First-principles data

CaNi2GeP (space group I4mm)
functional: r²SCAN
phosphorus 3p occupation number per atom: 4.0
centroid of the occupied P 3p PDOS (E_F = 0): -4.50 eV

orthorhombic Y2HfO5 (space group Cmcm, no. 63)
functional: r²SCAN
K_0: 153 GPa

zinc-blende CdS (space group F-43m, no. 216), uniaxial strain ∥ [001]: +2%, transverse dimensions constant
functional: HSE
calculated energy gap: 1.83 eV
measured: unstrained CdS (sphalerite, F-43m): band gap 2.4 eV

Sr5Rh2 (space group C2/c)
functional: r²SCAN
strontium 4d density of states at the Fermi energy per eV per strontium atom: 0.43
rhodium 4d density of states at the Fermi energy per eV per rhodium atom: 0.25

orthorhombic Pd6Sn2Ge (space group Pnma, no. 62)
functional: r²SCAN
crystal density: 10.76 g/cm3
ΔE vs. competing phases: 45 meV per atom
cohesive energy: 4.39 eV atom⁻¹
electronic density of states at the Fermi level N(E_F): 0.38 per eV per atom

monoclinic Ge6Se5Te (space group C2/m, no. 12), at 2 GPa
functional: BLYP
cell volume per atom: 25.7 Å^3/atom

orthorhombic ScGe2 (space group Cmcm, no. 63), T/K = 300
functional: r²SCAN
cubic anharmonic force as a percentage of the harmonic force at classical thermal displacements: 19
percentage share of four-phonon interactions in the scattering of heat-conducting phonons: 9
coherence contribution to lattice thermal conductivity in percent: 2

triclinic CAs2O5 (space group P1, no. 1)
functional: r2SCAN+rVV10
second-order elastic constant C24: 10.2 GPa
second-order elastic constant C25: 11.2 GPa
second-order elastic constant C26: 29.9 GPa
second-order elastic constant C34: 26.1 GPa
second-order elastic constant C35: 18.1 GPa
second-order elastic constant C36: 9.6 GPa

ZnMnS2 (space group P3m1), (10-10) surface
functional: r²SCAN
surface energy: 0.54 J/m2

Li2LaBiTe4 (space group P2/m)
functional: GGA-PBEsol
elastic-constant Debye temperature T_D: 183.2 K

Zn2SiO4-V, Mn dopant on a Si site (Mn_Si), 1/4 substitution
functional: r2SCAN+rVV10
total magnetization of the cell: 3 μB
highest spin magnetic moment among all atomic sites: 2.468 μB

AlB7N8 (space group P3m1), +1% biaxial strain in the (0001) plane, other dimensions held
functional: GFN1-xTB (tight binding)
strain-induced change in total energy: 3.434 meV per atom
mean biaxial stress (tension positive): 8.217 GPa

monoclinic GeSiS3 (space group P2_1/c, no. 14), vanadium dopant on a Ge site
functional: r2SCAN+rVV10 with HSE06 band edges
remark: further charges may be stable
emission bandwidth at 300 K for electron capture by a center of charge +1: 0.40 eV

a-P13Se11Te76
functional: r2SCAN+rVV10
remark: a learned potential made the glass; its conductivities tend to be high
Cahill minimum lattice thermal conductivity at 300 K: 0.24 W m-1 K-1
high-temperature minimum thermal conductivity (Cahill model): 0.24 W m-1 K-1
longitudinal elastic wave speed: 2.20 km/s
transverse sound speed c_T: 1.18 km/s

tetragonal CaYPt2 (space group P4/mmm, no. 123)
functional: r²SCAN
lowest optical-branch frequency at the BZ center (negative for an imaginary mode): 71.26 cm-1

monoclinic Y2Zr2O2N2I3F (space group P2_1/m, no. 11)
functional: r2SCAN+rVV10
magnetic moment: 0.00 μ_B/atom

tetragonal AlPS4 (space group P-42c, no. 112), F dopant on a S site (F_S)
functional: DD-RSH-CAM
(+/0) donor level above the valence band: 1.28 eV
donor ionization energy (+/0): 3.46 eV
acceptor ionization energy (0/−): 2.50 eV
(0/−) acceptor level below the conduction band: 2.24 eV

tetragonal La2Pd2In (space group P4/mbm, no. 127)
functional: r²SCAN
unscreened Drude plasma energy: 3.46 eV
lowest principal unscreened plasma frequency: 3.33 eV
energy of the lowest-lying plasmon: 10.79 eV
plasmonic quality factor −ε_1/ε_2 at 633 nm: 0.15
solar absorptance of an opaque sample: 43 %
visible light transmission (VLT) through a 10 nm film: 34 %

rhombohedral CoPd3 (space group R-3m, no. 166)
functional: r²SCAN
cobalt 3d occupation number per atom: 7.6
centroid of the occupied Co 3d PDOS (E_F = 0): -2.80 eV
palladium 4d occupation number per atom: 9.3
centroid of the occupied Pd 4d PDOS (E_F = 0): -2.83 eV

PrCrTeO6 (space group P-31c), (10-10) surface, ending in Cr (out of CrTe) over half a plane of O, half a plane of O, Te (out of CrTe) and Pr2O4
functional: r2SCAN+U
remark: 4f levels left out
position of filled surface states above the valence band edge: 0.14 eV
lowest empty surface level below the bottom of the conduction band: 0.90 eV
scalar surface stress ½ Tr f (positive if tensile): -0.2 N/m

a-Al0.2857Mg0.1429O0.5714, H dopant on an O site (H_O)
functional: HSE
remark: this method failed its lab check; a learned potential made the glass; often metastable
standard deviation of the (+1/0) trap level above E_V among sites: 0.31 eV

SnGeO4 (space group Cmmm)
functional: r²SCAN
Voigt–Reuss–Hill shear modulus: 118.9 GPa
E_VRH: 304.2 GPa
Poisson's ratio (Hill): 0.280
longitudinal sound velocity v_l (polycrystalline): 7.677 km/s
speed of sound (shear waves, polycrystal): 4.246 km/s

tetragonal Sr2RhPd3Bi4 (space group P-4m2, no. 115)
functional: r2SCAN+rVV10
unscreened Drude plasma energy: 4.08 eV
lowest principal unscreened plasma frequency: 1.64 eV
energy of the lowest-lying plasmon: 10.98 eV
plasmonic quality factor −ε_1/ε_2 at 633 nm: 0.58
solar absorptance of an opaque sample: 41 %
visible light transmission (VLT) through a 10 nm film: 49 %

a-B0.39N0.27H0.23Si0.11 (2.801 g/cm3)
functional: r2SCAN+rVV10
remark: a learned potential made the glass; the glass is under strong stress
isochoric specific heat capacity from harmonic phonons at 500 K: 1.38 J g⁻¹ K⁻¹
isochoric specific heat capacity from harmonic phonons at 600 K: 1.54 J g⁻¹ K⁻¹